First-principles data

trigonal Si2Te3 [P-31m, No. 162], at 600 kelvin by r²SCAN+rVV10 => lattice thermal conductivity (a) 2.3 W/(m K), lattice thermal conductivity (b) 2.3 W/(m K), lattice thermal conductivity (c) 0.53 W/(m K)
2H-MoS2 [P63/mmc], at 600 K by r²SCAN+rVV10 => lattice thermal conductivity (a) 48 W/(m K), lattice thermal conductivity (b) 48 W/(m K), lattice thermal conductivity (c) 1.1 W/(m K)
tetragonal SbBO4 [I41/amd, No. 141], at 600 kelvin by r2SCAN meta-GGA => lattice thermal conductivity (a) 9.9 W/(m K), lattice thermal conductivity (b) 9.9 W/(m K), lattice thermal conductivity (c) 12 W/(m K)
cubic KYb3F10 [Fm-3m, No. 225], at 300 kelvin by r2SCAN meta-GGA => lattice thermal conductivity 3.1 W/(m K), isotopically pure lattice thermal conductivity 3.1 W/(m K), lattice thermal conductivity in 100 nm grains 2.4 W/(m K), lattice thermal diffusivity 1.1 mm²/s, isochoric heat capacity 2.75 MJ/(m³ K), heat capacity weighted anharmonic linewidth percent of frequency 3.5